First-principles data

Q: What does r2SCAN meta-GGA give for MgTiIrAl [F-43m]?
A: The heat capacity at 50 K and constant volume is 16.4 J/(mol K), the heat capacity at 100 K and constant volume is 45.2 J/(mol K), the heat capacity at 200 K and constant volume is 76.8 J/(mol K), the heat capacity at 298 K and constant volume is 88.0 J/(mol K), the heat capacity at 600 K and constant volume is 96.4 J/(mol K) and the heat capacity at 1000 K and constant volume is 98.4 J/(mol K).

Q: What does PBEsol+DMFT give for Sc4FeGa3 [P4/mmm]?
A: The electronic specific-heat coefficient γ is 7.896 mJ/(mol K²).

Q: What does r2SCAN meta-GGA give for moganite-type aluminium orthophosphate (AlPO4)?
A: The vibrational entropy S_vib at T = 50 K is 6.6 J/(mol K), the vibrational entropy S_vib at T = 100 K is 22.8 J/(mol K), the vibrational entropy S_vib at T = 200 K is 57.6 J/(mol K), the vibrational entropy S_vib at T = 298 K is 88.8 J/(mol K), the vibrational entropy S_vib at T = 600 K is 164.4 J/(mol K) and the vibrational entropy S_vib at T = 1000 K is 232.8 J/(mol K).
When AlPO4 (phase not stated) is measured, the standard entropy is 91 J/(mol K) (298 K).

Task: estimate the r2SCAN meta-GGA result for Y2Cu2Ga [No. 65].
Answer: distance to the convex hull 34 meV atom⁻¹, atomization energy per atom 4.19 eV/atom, DOS at the Fermi level 0.56 per eV per atom, unenhanced Sommerfeld coefficient γ 6.60 mJ/(mol K²) and crystallographic density Dx 6.27 g/cm³

Q: What does r2SCAN meta-GGA give for Y4AuCSb [Cmcm]?
A: The distance to the convex hull is 40 meV atom⁻¹, the atomization energy per atom is 5.12 eV/atom, the DOS at the Fermi level is 0.30 per eV per atom, the unenhanced Sommerfeld coefficient γ is 4.90 mJ/(mol K²), the crystallographic density Dx is 6.55 g/cm³ and the heat of formation with spin-orbit effects included is -0.841 eV/atom.

Q: What does r2SCAN meta-GGA give for Mg5IrAu2 [Pbam]?
A: The distance to the convex hull is 27 meV atom⁻¹, the atomization energy per atom is 3.27 eV/atom, the DOS at the Fermi level is 0.22 per eV per atom, the unenhanced Sommerfeld coefficient γ is 4.16 mJ/(mol K²), the crystallographic density Dx is 8.45 g/cm³ and the heat of formation with spin-orbit effects included is -0.460 eV/atom.

Task: estimate the PBEsol+DMFT result for 1T-vanadium(IV) telluride (VTe2) [No. 164].
Answer: electronic specific-heat coefficient γ 15.129 mJ/(mol K²)

Q: What does r2SCAN+rVV10 give for MnZrSe4 [No. 12]?
A: The vibrational entropy S_vib at T = 50 K is 28.2 J/(mol K), the vibrational entropy S_vib at T = 100 K is 81.6 J/(mol K), the vibrational entropy S_vib at T = 200 K is 165.0 J/(mol K), the vibrational entropy S_vib at T = 298 K is 220.8 J/(mol K), the vibrational entropy S_vib at T = 600 K is 322.8 J/(mol K) and the vibrational entropy S_vib at T = 1000 K is 398.4 J/(mol K).

Task: estimate the r2SCAN, harmonic result for TiCo4Be3 [No. 123] (element: Co).
Answer: upper bound over lower bound of the lowest forbidden phonon frequency range (DFT-r2SCAN, 1 if there is none) 1.14, E_ZPE (r2SCAN) 60.9 meV atom⁻¹, r2SCAN phonon entropy Sph(298 K) 150.4 J/(mol K), r2SCAN Co-projected mean phonon frequency ⟨ω⟩ 229 cm^-1, ⟨F⟩_Co (r²SCAN) 202 N/m and one-dimensional root-mean-square displacement of cobalt at 0 K from r2SCAN 0.0374 Å

Q: What does r2SCAN meta-GGA give for YScCu2As4 [No. 99]?
A: The distance to the convex hull is 14 meV atom⁻¹, the atomization energy per atom is 4.28 eV/atom, the DOS at the Fermi level is 0.21 per eV per atom, the unenhanced Sommerfeld coefficient γ is 3.92 mJ/(mol K²) and the crystallographic density Dx is 6.53 g/cm³.

Task: estimate the r2SCAN meta-GGA result for Y2PtS [No. 63].
Answer: distance to the convex hull 4 meV atom⁻¹, atomization energy per atom 6.02 eV/atom, DOS at the Fermi level 0.45 per eV per atom, unenhanced Sommerfeld coefficient γ 4.28 mJ/(mol K²), crystallographic density Dx 7.64 g/cm³ and heat of formation with spin-orbit effects included -1.793 eV/atom

Q: What does r2SCAN meta-GGA give for Cr2FeCo9 [No. 123]?
A: The distance to the convex hull is 157 meV atom⁻¹, the atomization energy per atom is 4.39 eV/atom, the DOS at the Fermi level is 0.84 per eV per atom, the unenhanced Sommerfeld coefficient γ is 23.6 mJ/(mol K²) and the crystallographic density Dx is 8.61 g/cm³.

Task: estimate the r2SCAN+rVV10 result for BaAg2Bi2 [No. 129].
Answer: distance to the convex hull 18 meV atom⁻¹, atomization energy per atom 3.20 eV/atom, DOS at the Fermi level 0.31 per eV per atom, unenhanced Sommerfeld coefficient γ 3.65 mJ/(mol K²), crystallographic density Dx 8.89 g/cm³ and heat of formation with spin-orbit effects included -0.457 eV/atom

Q: What does PBEsol+DMFT give for Mg5TiGa2 [C222]?
A: The electronic specific-heat coefficient γ is 20.592 mJ/(mol K²).

Q: What does r2SCAN meta-GGA give for MgRh2IrC [P4/mmm]?
A: The distance to the convex hull is 55 meV atom⁻¹, the atomization energy per atom is 5.66 eV/atom, the DOS at the Fermi level is 0.62 per eV per atom, the unenhanced Sommerfeld coefficient γ is 7.30 mJ/(mol K²), the crystallographic density Dx is 10.89 g/cm³ and the heat of formation with spin-orbit effects included is -0.185 eV/atom.

Q: What does PBEsol+DMFT give for ScCuO3 [No. 167]?
A: The electronic specific-heat coefficient γ is 4.485 mJ/(mol K²).